DFT results

When trigonal Sc-Sn-Bi compound ScSn2Bi3 in P-3m1, trigonal is calculated with r2SCAN+rVV10, the total magnetic moment is 0.00 μB/formula unit.
We ran r2SCAN+rVV10 on orthorhombic Rb4LiSc2CuP4 in Pmm2, orthorhombic and found that its magnetic moment per formula unit is 0.00 μB.
We ran r2SCAN meta-GGA on triclinic La36W5SeO72 in P-1, triclinic and found that its net magnetic moment is 0.00 μB/formula unit.
When tetragonal Mn-Fe-Co compound Mn5FeCo4 in P4/mmm, tetragonal is calculated with r2SCAN meta-GGA (remark: the magnetic order is undecided), the magnetic moment is 18.16 μB per formula unit.
We ran HSE06 hybrid DFT on B3 BeTe and found that its magnetic moment is 0.00 μB/formula unit.
We ran PBE0 on triclinic Ba3Mg2(CO3)4(C2O4) in P-1, triclinic and found that its magnetic moment per formula unit is 0.00 μB.
We ran DFT (PBE) on trigonal CsNi3Se2S2 in P-3m1, trigonal and found that its magnetic moment is 0.68 μB per formula unit.
When cubic LiAgTe (lithium silver telluride) in F-43m, cubic is calculated with r2SCAN+rVV10, the magnetic moment per formula unit is 0.00 μB.